- Na₂SiO₂(OH)₂·4H₂O (space group P1̄, no. 2), mobile electrons: HSE06 with spin–orbit coupling highest power factor over relaxation time (300 K) 3.0 ×10¹⁰ W/(m K² s), highest power factor over relaxation time (600 K) 8.3 ×10¹⁰ W/(m K² s), highest power factor over relaxation time (900 K) 15 ×10¹⁰ W/(m K² s)
- Ca₃SnTe₄ (space group P4/mmm, no. 123), mobile holes (h⁺): HSE06 with spin–orbit coupling highest power factor over relaxation time (300 K) 9.1 ×10¹⁰ W/(m K² s)
- CsSrF3 (space group Pm-3m), electrons: r2SCAN with spin–orbit coupling highest power factor over relaxation time (300 K) 2.8 ×10¹⁰ W/(m K² s), highest power factor over relaxation time (600 K) 7.9 ×10¹⁰ W/(m K² s), highest power factor over relaxation time (900 K) 14 ×10¹⁰ W/(m K² s)
- Ca₂ScTaO₆ (space group P2₁/c, no. 14), mobile electrons: HSE06 with spin–orbit coupling highest power factor over relaxation time (with a coefficient of at least 100 microvolt per K, 300 K) 10 ×10¹⁰ W/(m K² s)
- KAsOF₄ (space group P2₁/c, no. 14), mobile holes (h⁺): HSE06 with spin–orbit coupling (remark: The holes are so heavy that they may hop rather than move in bands, which the calculation assumes) highest power factor over relaxation time (300 K) 4.4 ×10¹⁰ W/(m K² s), highest power factor over relaxation time (600 K) 5.0 ×10¹⁰ W/(m K² s), highest power factor over relaxation time (900 K) 5.7 ×10¹⁰ W/(m K² s)
- BaMg₂Si₂ (space group I4/mmm, no. 139), mobile electrons: r2SCAN with spin–orbit coupling (remark: The undoped crystal's own electrons and holes change the coefficient by 10 μV/K or more up to 10²¹ per cm³ at 300 K, up to 10²¹ at 600 K and up to 10²¹ at 900 K, and the second set's often at heavier doping and lower temperature too. Those values, of which some even have their sign reversed, hang on the overlap, and on giving electrons and holes the same relaxation time. r2SCAN can close a real gap. HSE06 gives these bands no gap) highest power factor over relaxation time (300 K) 4.4 ×10¹⁰ W/(m K² s), highest power factor over relaxation time (600 K) 20 ×10¹⁰ W/(m K² s), highest power factor over relaxation time (900 K) 36 ×10¹⁰ W/(m K² s)
- CsCu₂Sc₃Te₆ (space group C2/m, no. 12), mobile electrons: HSE06 with spin–orbit coupling highest power factor over relaxation time (with a coefficient of at least 100 microvolt per K, 300 K) 12 ×10¹⁰ W/(m K² s)
- Ba₃Se₂S (space group Immm, no. 71), mobile holes (h⁺): HSE06 with spin–orbit coupling highest power factor over relaxation time (with a coefficient of at least 100 microvolt per K, 300 K) 16 ×10¹⁰ W/(m K² s)
- BiScTe3 (space group R3m), holes: r2SCAN with spin–orbit coupling (remark: The undoped crystal's own electrons and holes change the coefficient by 10 μV/K or more up to 10¹⁹ per cm³ at 300 K, up to 10¹⁹ at 600 K and up to 10²⁰ at 900 K, and the second set's often at heavier doping and lower temperature too. Those values hang on the gap, and on giving electrons and holes the same relaxation time. r2SCAN usually makes a gap too narrow. HSE06 gives these bands a gap of 0.02 eV) highest power factor over relaxation time (with a coefficient of at least 100 microvolt per K, 600 K) 16 ×10¹⁰ W/(m K² s)
- beta-rubidium oxalate, mobile holes (h⁺): r2SCAN with spin–orbit coupling (remark: The holes are so heavy that they may hop rather than move in bands, which the calculation assumes) highest power factor over relaxation time (300 K) 11 ×10¹⁰ W/(m K² s), highest power factor over relaxation time (600 K) 11 ×10¹⁰ W/(m K² s), highest power factor over relaxation time (900 K) 9.2 ×10¹⁰ W/(m K² s)
- NASICON-type magnesium titanium phosphate, mobile holes (h⁺): r2SCAN with spin–orbit coupling highest power factor over relaxation time (300 K) 7.4 ×10¹⁰ W/(m K² s), highest power factor over relaxation time (600 K) 11 ×10¹⁰ W/(m K² s), highest power factor over relaxation time (900 K) 11 ×10¹⁰ W/(m K² s)
- Ag₂ZnO₄ (space group I4₁/a, no. 88), mobile holes (h⁺): HSE06 with spin–orbit coupling highest power factor over relaxation time (300 K) 22 ×10¹⁰ W/(m K² s), highest power factor over relaxation time (600 K) 26 ×10¹⁰ W/(m K² s), highest power factor over relaxation time (900 K) 26 ×10¹⁰ W/(m K² s)
- LiPrGe (space group P6̄2m, no. 189), mobile holes (h⁺): HSE06 highest power factor over relaxation time (with a coefficient of at least 100 microvolt per K, 600 K) 38 ×10¹⁰ W/(m K² s)
- BaAg₂SnSe₄ (space group I222, no. 23), mobile holes (h⁺): HSE06 with spin–orbit coupling highest power factor over relaxation time (300 K) 2.7 ×10¹⁰ W/(m K² s), highest power factor over relaxation time (600 K) 7.3 ×10¹⁰ W/(m K² s), highest power factor over relaxation time (900 K) 13 ×10¹⁰ W/(m K² s)
- Ruddlesden-Popper Sr₂ZrO₄, mobile holes (h⁺): HSE06 with spin–orbit coupling highest power factor over relaxation time (300 K) 13 ×10¹⁰ W/(m K² s), highest power factor over relaxation time (600 K) 26 ×10¹⁰ W/(m K² s), highest power factor over relaxation time (900 K) 37 ×10¹⁰ W/(m K² s)
- rhombohedral BiAlO₃ (space group R3c, no. 161), mobile electrons: HSE06 with spin–orbit coupling highest power factor over relaxation time (300 K) 8.1 ×10¹⁰ W/(m K² s), highest power factor over relaxation time (600 K) 22 ×10¹⁰ W/(m K² s), highest power factor over relaxation time (900 K) 39 ×10¹⁰ W/(m K² s)
- Sr₆Cu(CN₂)₂N₃ (space group P2₁/c, no. 14), mobile electrons: HSE06 with spin–orbit coupling highest power factor over relaxation time (300 K) 6.5 ×10¹⁰ W/(m K² s), highest power factor over relaxation time (600 K) 17 ×10¹⁰ W/(m K² s), highest power factor over relaxation time (900 K) 28 ×10¹⁰ W/(m K² s)
- PtGeO₄ (space group C2/m, no. 12), mobile electrons: r2SCAN with spin–orbit coupling highest power factor over relaxation time (300 K) 9.3 ×10¹⁰ W/(m K² s), highest power factor over relaxation time (600 K) 32 ×10¹⁰ W/(m K² s), highest power factor over relaxation time (900 K) 56 ×10¹⁰ W/(m K² s)
- CdSnAsP (space group I2₁2₁2₁, no. 24), mobile electrons: r2SCAN with spin–orbit coupling (remark: The undoped crystal's own electrons and holes change the coefficient by 10 μV/K or more up to 10¹⁸ per cm³ at 900 K, and the second set's often at heavier doping and lower temperature too. Those values hang on the gap, and on giving electrons and holes the same relaxation time. r2SCAN usually makes a gap too narrow. HSE06 gives these bands a gap of 0.75 eV) highest power factor over relaxation time (300 K) 0.73 ×10¹⁰ W/(m K² s), highest power factor over relaxation time (600 K) 2.1 ×10¹⁰ W/(m K² s), highest power factor over relaxation time (900 K) 5.1 ×10¹⁰ W/(m K² s)
- red lead (Pb₃O₄) (space group Pbam, no. 55), mobile electrons: r2SCAN with spin–orbit coupling highest power factor over relaxation time (300 K) 5.9 ×10¹⁰ W/(m K² s), highest power factor over relaxation time (600 K) 16 ×10¹⁰ W/(m K² s), highest power factor over relaxation time (900 K) 26 ×10¹⁰ W/(m K² s)
- YAgSn (space group P6₃mc, no. 186), mobile electrons: r2SCAN with spin–orbit coupling (remark: The undoped crystal's own electrons and holes change the coefficient by 10 μV/K or more up to 10²¹ per cm³ at 300 K, up to 10²¹ at 600 K and up to 10²¹ at 900 K, and the second set's often at heavier doping and lower temperature too. Those values hang on the overlap, and on giving electrons and holes the same relaxation time. r2SCAN can close a real gap. HSE06 gives these bands no gap) highest power factor over relaxation time (300 K) 2.0 ×10¹⁰ W/(m K² s), highest power factor over relaxation time (600 K) 7.4 ×10¹⁰ W/(m K² s), highest power factor over relaxation time (900 K) 13 ×10¹⁰ W/(m K² s)
- silica (SiO₂) (space group Cmc2₁, no. 36), mobile electrons: r2SCAN with spin–orbit coupling highest power factor over relaxation time (300 K) 3.2 ×10¹⁰ W/(m K² s), highest power factor over relaxation time (600 K) 8.5 ×10¹⁰ W/(m K² s), highest power factor over relaxation time (900 K) 13 ×10¹⁰ W/(m K² s)
- BaCdGe (space group P6₃/mmc, no. 194), mobile holes (h⁺): HSE06 with spin–orbit coupling highest power factor over relaxation time (300 K) 2.6 ×10¹⁰ W/(m K² s), highest power factor over relaxation time (600 K) 7.4 ×10¹⁰ W/(m K² s), highest power factor over relaxation time (900 K) 16 ×10¹⁰ W/(m K² s)
- Sr3Al3TaSi2O14 (space group P321), electrons: HSE06 with spin–orbit coupling highest power factor over relaxation time (300 K) 14 ×10¹⁰ W/(m K² s), highest power factor over relaxation time (600 K) 12 ×10¹⁰ W/(m K² s), highest power factor over relaxation time (900 K) 9.9 ×10¹⁰ W/(m K² s)